DFT results

Calculations on Rb3CuMn2Cl9 (C2/m) with r²SCAN+U yield a 3p orbital population per Cl atom (occupied states) of 5.7 and a centre of gravity of the occupied Cl 3p states with respect to the top of the valence band of -2.23 eV.

Calculations on Pm-3m SrTiO3(100) on Cmc21 SrBi2Ta2O9(100) with r²SCAN+rVV10 yield a closest atomic contact across the interface of 1.94 Å and an interface dipole Δ of -1.34 eV.

Calculations on SnBaO3 (C2/c, No. 15) with r2SCAN yield a ΔE_f of -2.3 eV atom⁻¹.

Calculations on Mo2OF8 (C2/m, No. 12) with r²SCAN+U+rVV10 yield an effective density of states for holes at T = 300 K of 1e+21 cm^-3 and a VB1–VB2 splitting in the spin channel of the VBM of 0.11 eV.

With r2SCAN, we obtain for CaScRh (P4/nmm) a reflectance dip wavelength of 570 nm and a reflectivity at the dip of 35 %.

Calculations on RuMnSrGe2 (I-4m2, No. 119) with r2SCAN yield a stiffness coefficient c11 of 148 GPa, a stiffness coefficient c12 of 57.3 GPa, a stiffness coefficient c13 of 51.3 GPa, a stiffness coefficient c33 of 93.9 GPa, a stiffness coefficient c44 of 64.6 GPa and a stiffness coefficient c66 of 60.4 GPa.

Calculations on a native N interstitial (N_i) in β-Al2Ca3N4 with r²SCAN with HSE06 band edges yield a (-1/0) CTL above the VBM of 1.76 eV and a (-1/0) CTL below the CBM of 1.99 eV.

Calculations on Fe2LaGe2 (I4/mmm, No. 139) with HSEsol yield a lowest q = 0 optical phonon frequency ν_opt (minus sign if imaginary) of 111.5 cm⁻¹.

With r2SCAN, we obtain for Pt2RhRu5 (P3m1, No. 156) a mean atomic volume of 14 Å³/atom.

With r2SCAN, we obtain for Ta3Ru12Ga10Ge (Amm2) a computed VBM–CBM gap of 0.0 eV.

With r2SCAN, we obtain for GaSr3Ge3 (Imm2, No. 44) a spectral width of the hyperbolic region of 0.44 eV, a chroma C* of 8, a CIE 1976 lightness (L*) of 68, a CIELAB a* of -1, a CIELAB yellow-blue coordinate b* of -8 and a smallest principal value of ħω_p of 1.35 eV.

With r²SCAN with HSE06 band edges, we obtain for a N substitutional on O (NO) in M-type TaYO4 (Wyck. 8f, x/a = 0.24, y/b = 0.47, z/c = 0.21) a ZPL (e⁻ capture at q = 0) of 3.82 eV, an E_rel (e⁻ capture at q = 0) of 1.21 eV, a mean energy of the phonons coupled to electron capture by a center of charge 0 of 53 meV, a lower bound to the Huang-Rhys S factor for electron capture at a centre in charge state 0 of 22.6 and an emission peak energy for radiative electron capture in charge state 0 of 2.61 eV.

With r²SCAN with HSE06 band edges, we obtain for the Cl vacancy (VCl) in LiCl·H2O (Cmcm, No. 63) (under the most favorable growth conditions for the defect) a formation energy in the +1 charge state with the Fermi level at the valence band maximum of -2.33 eV and a formation energy in the -1 charge state with the Fermi level at the valence band maximum of 6.54 eV.

Calculations on CdAgMgY (F-43m, No. 216) with r2SCAN yield a density of states at the Fermi level of 0.46 per eV per atom.

With r2SCAN, we obtain for alpha-BeH2 (Ibam) (at 300 K) a cubic-to-harmonic force ratio in percent at classical thermal displacements of 22, a 4ph percentage of the scattering rate of heat-carrying modes of 33 and a wave-like tunneling share of κ_L in percent of 4.

With r2SCAN, we obtain for Ba2Pd6InB (R-3m) a principal component of the electric field gradient at the boron site of -0.03 ×10²¹ V/m².

With HISS, we obtain for an InZr4GeN2(11-20) slab (P-6m2, No. 187) (6.5 Å thick) (remark: doubtful: it includes the strain energy of another functional's geometry) a specific surface energy of 1.7 J/m^2.

With r2SCAN, we obtain for U2NaCsO7 (P4/mmm, No. 123) a mean atomic volume of 18 Å³/atom.

With r²SCAN+rVV10, we obtain for Ca2MgBi2 (Cmc21) (at 300 K) a κ_L along a of 1.6 W/(m K), a κ_lat (b axis) of 1.1 W/(m K) and a lattice thermal conductivity along [001] of 0.87 W/(m K).

Calculations on DyLa2K3Te6 (C2/m, No. 12) with r²SCAN+rVV10 yield a principal component of the electric field gradient at the lanthanum site of 1.83 ×10²¹ V/m², an asymmetry parameter of the electric field gradient at La of 0.01, a magnitude of the La quadrupole coupling constant of 9.12 MHz and a highest La NQR frequency of 1.95 MHz.

With r²SCAN+rVV10 shifted to the HSE06 gap, we obtain for PoS (P1, No. 1) an index of refraction at 43° to the b-axis for a wavelength of 589 nm of 4.70, a RI at 589 nm (vibration direction 18° from a) of 5.77 and a refractive index (589 nm, nearly ⊥ ab plane) of 6.37.

With HSE06, we obtain for Be on B's site in Ra2B5O9I (Pnn2) (site 4c at 0.18 0.3 0.5) (remark: further charges may be stable) a (-1/0) CTL above the VBM of 0.61 eV and a (-1/0) CTL below the CBM of 4.73 eV.

Calculations on AmBeRbF6 (P2_1/m, No. 11) with HSE06 yield a computed VBM–CBM gap of 3.8 eV.

With PBEsol + SOC, we obtain for GaPtZr (P-62c, No. 190) a resistivity ρ_a at T = 300 K of 450 μΩ·cm and a c-axis resistivity at 300 K of 76 μΩ·cm.

With r2SCAN, we obtain for K3OsNb2O9 (P-3m1) a largest atomic magnetic moment of 1.15 Bohr magnetons, a saturation magnetic polarisation J_s of 0.00 T and an energy advantage of parallel spin alignment over the best alternative arrangement of -182 meV per magnetic atom.

Calculations on Ir2TiHfY (I-4m2, No. 119) with r2SCAN yield a density of states at the Fermi level of 0.87 per eV per atom.

Calculations on inverse spinel Ga2CoO4 (Imma, No. 74) with rVV10 (remark: in its own antiferromagnetic order) yield a magnetic moment of 0.0 μB/atom.

Calculations on omeiite (OsAs2) with r2SCAN yield a principal component of the electric field gradient at the arsenic site of -16.5 ×10²¹ V/m², an asymmetry parameter of the electric field gradient at As of 0.47, a magnitude of the As quadrupole coupling constant of 124 MHz and a highest As NQR frequency of 64.1 MHz.

Calculations on ZnLiRbO2 (P3m1, No. 156) with r2SCAN yield a lattice thermal conductivity (κ_xx + κ_yy + κ_zz)/3 at 300 K of 5.430 W/(m K), an in-plane (⊥ c) lattice thermal conductivity at 300 K of 5.971 W/(m K), a lattice thermal conductivity in the c direction at 300 K of 4.348 W/(m K) and an orientation-averaged phonon thermal conductivity at 300 K for isotopically pure material of 5.504 W/(m K).

Calculations on In5PdBa (P4/mmm, No. 123) with r2SCAN yield a real dielectric function ε_1(633 nm) of -17 and a dielectric loss factor ε″ at 633 nm wavelength of 18.

With r²SCAN+rVV10, we obtain for CuBiGdO4 (I4mm, No. 107) a ΔE_f of -2.1 eV atom⁻¹.

With PET-OMat-S (machine-learned potential), we obtain for rock-salt TiC (Fm-3m) (+1% uniaxial strain along [110]) a lowest q = 0 optical phonon frequency ν_opt (minus sign if imaginary) of 454.5 cm⁻¹.